Calculated properties

formula, symmetry, system, method, median heat-carrier MFP [nm], median group velocity of heat-carrying phonons [km/s], thermal-conductivity-weighted median phonon lifetime [ps]
orthorhombic BaY2GeN4, "Cmcm, No. 63", T = 600 K, r²SCAN, 18, 3.1, 6.3
tetragonal FeIn2Se4, "I-42m, No. 121", T = 300 K, r2SCAN+rVV10, 70, 1.7, 36
Ba3CoRu2O9, P-3m1, at 600 K, r2SCAN+U, 16, 3.0, 4.6
monoclinic Ba2Zn2P2O, "C2/m, No. 12", T = 300 K, r²SCAN, 47, 2.3, 15
tetragonal BaSr2GaO4F, "I4/mcm, No. 140", T = 300 K, r²SCAN, 15, 2.6, 5.4
rhombohedral Ba3MoO6, "R-3, No. 148", T = 300 K, r²SCAN, 47, 2.1, 19
AlTaO4, Pbcn, at 300 K, r²SCAN, 48, 3.3, 13
rhombohedral ZnNi3O7, "R-3, No. 148", T = 600 K, r2SCAN+U, 58, 4.0, 14
monoclinic BaSbBr, "P2_1/m, No. 11", T = 300 K, r2SCAN+rVV10, 14, 1.6, 8.7
Ba2Te3, P-1, at 300 K, r2SCAN+rVV10, 13, 1.6, 7.0
Tm2OS2, P21/c, at 300 K, r²SCAN, 44, 2.2, 17
Ga2Se2S, Imm2, at 300 K, r2SCAN+rVV10, 63, 2.0, 27